DFT results

When InMgON (space group No. 29) is calculated with HSE06, the calculated least direct gap is 2.02 eV, the calculated band gap with spin-orbit coupling is 1.96 eV, the density is 5.10 g/cm³ and the energy above competing phases is 183 meV/atom.

We ran HSE06 on Ba8P4OF2 (space group No. 139) and found that its calculated least direct gap is 1.27 eV and its calculated band gap with spin-orbit coupling is 1.25 eV.